r²SCAN+rVV10 gives K₂Ag₂TeSe₄ [C2/m, no. 12] a number of 3p electrons per potassium atom in filled states of 6.0, a centre of gravity of the occupied K 3p states with respect to the Fermi energy of -14.19 eV, a number of 4d electrons per silver atom in filled states of 9.8, a centre of gravity of the occupied Ag 4d states with respect to the Fermi energy of -3.86 eV, a number of 5s electrons per tellurium atom in filled states of 2.0 and a centre of gravity of the occupied Te 5s states with respect to the Fermi energy of -11.90 eV.

r²SCAN gives Hf5VFe4 [P4/mmm] a number of 5d electrons per hafnium atom in filled states of 3.1, a centre of gravity of the occupied Hf 5d states with respect to the Fermi energy of -2.19 eV, a number of 3d electrons per vanadium atom in filled states of 3.8, a centre of gravity of the occupied V 3d states with respect to the Fermi energy of -1.53 eV, a number of 3d electrons per iron atom in filled states of 6.9 and a centre of gravity of the occupied Fe 3d states with respect to the Fermi energy of -1.53 eV.

r²SCAN predicts that potassium uranate (K₂UO₄) [I4/mmm, no. 139] has a number of 3p electrons per potassium atom in filled states of 6.0, a potassium 3p band centre (filled states only, valence band top at zero) of -12.31 eV, a number of 6d electrons per uranium atom in filled states of 1.7, a uranium 6d band centre (filled states only, valence band top at zero) of -3.15 eV, a number of 5f electrons per uranium atom in filled states of 2.5 and a uranium 5f band centre (filled states only, valence band top at zero) of -1.88 eV.

r²SCAN+rVV10 predicts that C13H20ClGaN2O2 [P-1] has a number of 3p electrons per chlorine atom in filled states of 5.5 and a chlorine 3p band centre (filled states only, valence band top at zero) of -2.31 eV.

r²SCAN+U predicts that Li₄CrAsO₆ [C2, no. 5] has a number of 3d electrons per chromium atom in filled states of 4.1, a chromium 3d band centre (filled states only, valence band top at zero) of -1.95 eV, a number of 4s electrons per arsenic atom in filled states of 0.7, an arsenic 4s band centre (filled states only, valence band top at zero) of -9.67 eV, a number of 4p electrons per arsenic atom in filled states of 1.2 and an arsenic 4p band centre (filled states only, valence band top at zero) of -6.08 eV.

r²SCAN predicts that Cs₂Pd₃(P₂O₇)₂ [Cmc2₁, no. 36] has a number of 5p electrons per cesium atom in filled states of 6.0, a cesium 5p band centre (filled states only, valence band top at zero) of -6.95 eV, a number of 4d electrons per palladium atom in filled states of 8.6, a palladium 4d band centre (filled states only, valence band top at zero) of -1.38 eV, a number of 3p electrons per phosphorus atom in filled states of 1.1 and a phosphorus 3p band centre (filled states only, valence band top at zero) of -6.44 eV.

r²SCAN+U predicts that Mn6O11F [Cm] has a number of 3d electrons per manganese atom in filled states of 4.8, a manganese 3d band centre (filled states only, valence band top at zero) of -4.93 eV, a number of 2p electrons per oxygen atom in filled states of 4.9, an oxygen 2p band centre (filled states only, valence band top at zero) of -4.03 eV, a number of 2p electrons per fluorine atom in filled states of 5.6 and a fluorine 2p band centre (filled states only, valence band top at zero) of -6.51 eV.

r²SCAN predicts that YAu₂Zn₂Ga₂ [R3̄m, no. 166] has a number of 4d electrons per yttrium atom in filled states of 2.1, a centre of gravity of the occupied Y 4d states with respect to the Fermi energy of -2.48 eV, a number of 5d electrons per gold atom in filled states of 9.6, a centre of gravity of the occupied Au 5d states with respect to the Fermi energy of -5.20 eV, a number of 3d electrons per zinc atom in filled states of 10 and a centre of gravity of the occupied Zn 3d states with respect to the Fermi energy of -7.70 eV.

r²SCAN predicts that BaAg3F12 [R-3c] has a number of 4d electrons per silver atom in filled states of 8.8, a centre of gravity of the occupied Ag 4d states with respect to the Fermi energy of -3.16 eV, a number of 5p electrons per barium atom in filled states of 6.0, a centre of gravity of the occupied Ba 5p states with respect to the Fermi energy of -8.77 eV, a number of 2p electrons per fluorine atom in filled states of 5.5 and a centre of gravity of the occupied F 2p states with respect to the Fermi energy of -1.91 eV.

r²SCAN gives MnNiRhZn [F-43m] a number of 3d electrons per zinc atom in filled states of 10 and a centre of gravity of the occupied Zn 3d states with respect to the Fermi energy of -6.94 eV.

r²SCAN predicts that CmSiS₃ [P2₁/c, no. 14] has a Cm 6d orbital occupancy per atom of 1.7, a Cm 5f orbital occupancy per atom of 7.1, a centroid of the occupied Cm 5f PDOS (VBM set to zero) of -3.10 eV, a number of 3p electrons per silicon atom in filled states of 2.3, a number of 3p electrons per sulfur atom in filled states of 4.6 and a sulfur 3p band centre (filled states only, valence band top at zero) of -2.66 eV.

r²SCAN gives Ni₅ZnGa₂ [I4/mmm, no. 139] a number of 3d electrons per nickel atom in filled states of 8.9, a centre of gravity of the occupied Ni 3d states with respect to the Fermi energy of -1.93 eV, a number of 3d electrons per zinc atom in filled states of 9.9, a centre of gravity of the occupied Zn 3d states with respect to the Fermi energy of -7.45 eV, a number of 4s electrons per gallium atom in filled states of 1.2 and a centre of gravity of the occupied Ga 4s states with respect to the Fermi energy of -7.79 eV.

r²SCAN predicts that KBaCuH₄ [P2₁/m, no. 11] has a number of 1s electrons per hydrogen atom in filled states of 1.5 and a hydrogen 1s band centre (filled states only, valence band top at zero) of -2.68 eV.

r²SCAN gives Ca₂MnB₁₀ [Pbam, no. 55] a number of 3d electrons per manganese atom in filled states of 5.5, a centre of gravity of the occupied Mn 3d states with respect to the Fermi energy of -3.16 eV, a number of 2p electrons per boron atom in filled states of 2.6 and a centre of gravity of the occupied B 2p states with respect to the Fermi energy of -4.43 eV.

r²SCAN gives NiRhZnGa [F4̄3m, no. 216] a number of 4s electrons per gallium atom in filled states of 1.2, a centre of gravity of the occupied Ga 4s states with respect to the Fermi energy of -7.91 eV, a number of 4p electrons per gallium atom in filled states of 2.6 and a centre of gravity of the occupied Ga 4p states with respect to the Fermi energy of -4.45 eV.

r²SCAN predicts that Y6P5 [C2/m] has a number of 4d electrons per yttrium atom in filled states of 2.0, a number of 3p electrons per phosphorus atom in filled states of 4.0 and a centre of gravity of the occupied P 3p states with respect to the Fermi energy of -2.86 eV.